Computed values

r²SCAN+rVV10 predicts that C28H28CoN2O12 [P-1] has a m_e* of 9.90 m₀.

r²SCAN gives Ga2YLaO6 [Pmc21] a phonon free energy at 50 K of 61 meV atom⁻¹, a phonon free energy at 100 K of 60 meV atom⁻¹, a phonon free energy at 200 K of 50 meV atom⁻¹, a phonon free energy at 298 K of 34 meV atom⁻¹, a phonon free energy at 600 K of -55 meV atom⁻¹ and a phonon free energy at 1000 K of -230 meV atom⁻¹.